DFT results

Task: estimate the PBEsol+DMFT result for Sc2NiAs (space group Amm2).
Answer: γel 5.332 mJ/(mol K²)

Q: What does GGA-PBEsol give for Sc4Cu3Ag (space group Im-3m)?
A: The mean coefficient of linear thermal expansion at room temperature is 14.00 ×10⁻⁶ K⁻¹, the Grüneisen γ(300 K) is 1.725, the constant-pressure heat capacity at room temperature is 199.84 J/(mol K) and the S(298.15 K) is 310.72 J/(mol K).

Q: What does r2SCAN+rVV10 give for Sb3Se4 (space group R-3m)?
A: The energy above the convex hull is 103 meV per atom, the cohesive energy per atom is 2.91 eV per atom, the electronic DOS g(EF) is 0.42 per eV per atom, the bare Sommerfeld coefficient is 6.93 mJ/(mol K²), the mass per unit volume is 5.97 g/cm3 and the formation energy with SOC is -0.169 eV per atom.

Task: estimate the r²SCAN result for InPd2Y3 (space group P4/mmm, no. 123).
Answer: energy above the convex hull 40 meV per atom, cohesive energy per atom 4.62 eV per atom, electronic DOS g(EF) 0.57 per eV per atom, bare Sommerfeld coefficient 8.04 mJ/(mol K²) and mass per unit volume 7.10 g/cm3

Task: estimate the r²SCAN result for LaPd2SiP (space group I4mm).
Answer: energy above the convex hull 75 meV per atom, cohesive energy per atom 5.10 eV per atom, electronic DOS g(EF) 0.38 per eV per atom, bare Sommerfeld coefficient 4.45 mJ/(mol K²) and mass per unit volume 7.61 g/cm3

Task: estimate the PBEsol+DMFT result for CoNi (space group R-3m) (at 9 GPa).
Answer: γel 30.38 mJ/(mol K²)

Task: estimate the r²SCAN result for Mn2CoN2 (space group I4/mmm, no. 139).
Answer: energy above the convex hull 77 meV per atom, cohesive energy per atom 4.54 eV per atom, electronic DOS g(EF) 0.30 per eV per atom, bare Sommerfeld coefficient 3.55 mJ/(mol K²) and mass per unit volume 6.54 g/cm3

Q: What does PBEsol+DMFT give for InPd2CoSb (space group P-6m2, no. 187)?
A: The γel is 14.565 mJ/(mol K²).

Task: estimate the PBEsol+DMFT result for InCuAu2Co (space group P3m1, no. 156).
Answer: γel 19.080 mJ/(mol K²)

Q: What does PBEsol+DMFT give for Ta3NbFe12 (space group Im-3m)?
A: The γel is 143.20 mJ/(mol K²).

Task: estimate the r2SCAN, harmonic, at constant volume result for SnTa4C2 (space group Cmcm, no. 63) (element: Ta).
Answer: harmonic phonon specific heat Cph at 298 K using the r2SCAN functional 146.3 J/(mol K)

Q: What does r2SCAN+rVV10 give for UCe2Ba3As6 (space group C2/m, no. 12)?
A: The energy above the convex hull is 1 meV per atom, the cohesive energy per atom is 4.73 eV per atom, the electronic DOS g(EF) is 0.91 per eV per atom, the bare Sommerfeld coefficient is 25.7 mJ/(mol K²), the mass per unit volume is 6.23 g/cm3 and the formation energy with SOC is -1.445 eV per atom.